Compound  Symmetry  System  Method  Remark  Result  measured
monoclinic Ga₂O₃  -  Cl_O-Si_Ga associate  HSE06  shallow levels aren't counted  lowest-energy charge state throughout the bandgap 2 e  -
Lu₃NbO₇  P1̄  -  r2SCAN  -  elastic stiffness C11 315 GPa; elastic stiffness C12 123 GPa; elastic stiffness C13 122 GPa; elastic stiffness C22 263 GPa; elastic stiffness C23 99.2 GPa; elastic stiffness C33 295 GPa  -
wurtzite BeO  -  at a pressure of 6 GPa  HSE06+BSE  -  E_b (lowest direct exciton) 0.675 eV; photon energy of the first optically allowed exciton resonance 9.145 eV; index of refraction n at a wavelength of 589 nm accounting for electron-hole attraction 1.789  BeO (hexagonal, P63mc) at ambient pressure: refractive index 1.72 (at 589 nm); BeO (wurtzite, P63mc) at ambient pressure: exciton binding energy 175 meV
LiCaSb  Pnma  -  r2SCAN+rVV10  -  E_form -1.1 eV atom⁻¹  -
Rb₂BaCdBr₆  P2₁/c  -  r2SCAN+rVV10  -  volume per atom 36 A^3/atom  -
CaRuRhC₂  I4̄m2  -  r2SCAN  -  average net Bader charge per Ca atom 1.45 e; average net Bader charge per Ru atom 0.32 e; average net Bader charge per Rh atom 0.08 e; average net Bader charge per C atom -0.93 e  -
Tl4AtCl3  Cmmm  -  r2SCAN+rVV10  -  number of electrons in occupied 6s states per Tl atom 1.9; occupied Tl 6s band center relative to the valence band maximum -4.14 eV; number of electrons in occupied 6p states per Tl atom 0.8; number of electrons in occupied 6p states per At atom 5.1; occupied At 6p band center relative to the valence band maximum -1.63 eV; number of electrons in occupied 3p states per Cl atom 5.5  -
Cs2PdAt2Cl4  I4/mmm  -  r2SCAN+rVV10  -  hole effective mass in the ab plane 1.7 m_e; m_h* along c 0.96 m_e  -
Na₂ZnGe₂Se₆  I4/mcm  -  r2SCAN+rVV10  -  energy above the convex hull 8 meV/atom; cohesive energy E_c 3.29 eV atom⁻¹; crystallographic density D_x 4.32 g/cm^3  density 4.303 g/cm³ (tetragonal, X-ray density)
LaCrTiO₆  P3̄1c  -  r2SCAN+U  -  linear pressure coefficient of E_g 3.2 meV/GPa; calculated ∂E_g/∂(ln V) -0.47 eV; calculated rate of change of the minimum vertical gap with the natural logarithm of volume -0.66 eV; slope of ln(magnetic moment) vs. ln(volume) 0.86; bulk modulus 146 GPa  -
Sr2GaGeN  P21/m  -  r2SCAN  -  shear modulus of elasticity 36.5 GPa; tensile modulus 89.2 GPa; Poisson's ratio 0.22; crystallographic density D_x 4.71 g/cm^3; bulk modulus 51.8 GPa; universal anisotropy index A^U 0.34  -
ScZrRh₂  Fm3̄m  -  PBEsol  -  DOS within ~0.4 eV of E_F 0.759 states/eV per atom  -
Ce3Sn7  Cmmm  -  r2SCAN  -  crystallographic density D_x 7.56 g/cm^3  -
zinc-blende GaAs  F4̄3m  N_As-Si_As associate  HSE06  shallow levels aren't counted  lowest-energy charge state throughout the bandgap -1 e  -
Hg₂Be₃Se₃Te₂  Cm  -1% [010] uniaxial strain  HSE06  -  calculated bandgap 1.2 eV  -
LaAsSe  Cmce  -  r2SCAN+rVV10  -  L* (CIELAB colour) 66; a* (CIELAB colour) 4; CIELAB b* (+ yellow, − blue) 0.00; CIE 1976 a,b chroma 4  -